DFT results

r2SCAN meta-GGA predicts that PtVO₄ [I4₁md] has an elastic stiffness C11 of 496 GPa, an elastic stiffness C12 of 45.3 GPa, an elastic stiffness C13 of 200 GPa, an elastic stiffness C33 of 514 GPa, an elastic stiffness C44 of 120 GPa and an elastic stiffness C66 of 34.8 GPa.
r2SCAN with HSE06 band edges gives Tm on Ca's site in Ca3SiO [Pnma] (site 4c at -0.0 0.25 0.04, in the growth that favours it most) (remark: further charges may be stable) a formation energy for EF in the middle of the band gap of 0.19 eV.
r2SCAN meta-GGA predicts that Bi₂MgSnO₆ [P2₁/c] has a shear modulus μ of 69.1 GPa, an elastic modulus of 179 GPa, a lateral contraction ratio ν of 0.30, a ρ_calc of 8.55 g/cm³, a bulk modulus of 146 GPa and a universal anisotropic index of 0.19.
r2SCAN+rVV10 shifted to the HSE06 gap gives Nd₃AgSiSe₇ [P6₃] a n(0) of 2.78, a clamped-ion dielectric permittivity ε(∞) of 7.74, an optical constant n at 589 nm of 3.03, a Δn (long-wavelength limit) of 0.062, a refractive-index anisotropy at 589 nm of 0.099 and an E_onset (direct absorption, α = 1/μm) of 2.68 eV.
r2SCAN+U gives Cr3B7O13I [F-43c] a bulk modulus K of 166 GPa.
r2SCAN+rVV10 predicts that Cu5S4 [R3m] has a magnetic moment of 0.00 μ_B/atom.
HSE06 hybrid DFT gives a Hg-on-Cd substitution (Hg(Cd)) (site 5 of 5) in Cd₅Zn₃S₆Te₂ [R3m] (1 of 15 replaced) a calculated largest eigenvalue gap in the neighborhood of the Fermi level of 0.337 eV and a calculated gap between the highest occupied and lowest unoccupied levels of 0.337 eV.
r2SCAN with HSE06 band edges predicts that C on O's site in KGeO(PO4) [Pna21] (site 4a at 0.11 0.81 0.53) has a double donor level (+2/+1) above Ev of 2.01 eV, a double donor level (+2/+1) below Ec of 3.63 eV, a double acceptor level (-1/-2) above Ev of 4.94 eV and a double acceptor level (-1/-2) below Ec of 0.70 eV.
r2SCAN + spin-orbit coupling predicts that TiP-type HfAs [P6₃/mmc] (remark: The undoped crystal's own electrons and holes change the coefficient by 10 μV/K or more up to 10²¹ per cm³ at 300 K, up to 10²¹ at 600 K and up to 10²¹ at 900 K, and the second set's often at heavier doping and lower temperature too. Those values, of which some even have their sign reversed, hang on the overlap, and on giving electrons and holes the same relaxation time. r2SCAN can close a real gap. HSE06 gives these bands no gap) has an undoped thermopower S at 900 K with relaxation time inversely proportional to the DOS of -5 uV/K.
r2SCAN meta-GGA gives RuIrCu [P4/nmm] a plasma energy ħω_p of 6.10 eV, an RMS Fermi velocity of 4.99 ×10⁵ m/s, a ρ·λ of 7.41 ×10⁻¹⁶ Ω m², a min. plasma freq. of 4.66 eV, a largest principal value of ωp of 6.70 eV and an electrical resistivity times electron mean free path (ρ·λ) for transport along the best axis of 6.14 ×10⁻¹⁶ Ω m².
r2SCAN+U gives Mn₂Sb₂O₇ [C2/m] a shear modulus μ of 30 GPa and an elastic modulus of 81 GPa.
r2SCAN, against HSE06's band edges gives the Se interstitial (Seᵢ) in Zn₂SnSiP₄ [I4̄] a donor ionization energy of 1.44 eV and a distance of the deepest charge transition level from the closer band edge of 0.51 eV.